We ran MACE-MPA-0 (machine-learned potential) on a neutral Cr vacancy in CrTi2ZrN4 in I4/mmm (32-atom cell, from the pure elements) and found that its formation energy E_f is 0.28 eV. We ran HISS on RuTi3CN in Imm2 and found that its calculated Eg is 0.00 eV. We ran r²SCAN on Ba3Er4O9 in R32 and found that its centre wavenumber of the strongest Raman band is 326 1/cm and its Tr(ε∞)/3 is 3.92. When CuSbF7 in Imma is calculated with r²SCAN shifted to the HSE06 gap, the long-wavelength index of refraction is 1.40, the high-frequency relative permittivity is 1.96, the refractive index n (λ = 589 nm) is 1.41, the optical birefringence (λ → ∞) is 0.040, the Δn(589 nm) is 0.045 and the Abbe number Vd is 69.